First-principles data

Compound  Symmetry  Method  Energy above the convex hull [meV/atom]  Cohesive energy (E_coh) [eV per atom]  Density of states at the Fermi energy [per eV per atom]  Bare linear specific-heat coefficient γ_b [mJ/(mol K²)]  Theoretical density [g/cm3]
NiLaB4  I4/mmm, no. 139  r²SCAN  28  6.12  0.39  5.52  6.10